Q: What does r²SCAN give for a neutral oxygen vacancy defect (VO) in orthorhombic HfTi2O in Cmmm, No. 65 (oxygen-rich environment)?
A: The ΔEf is 6.2 eV.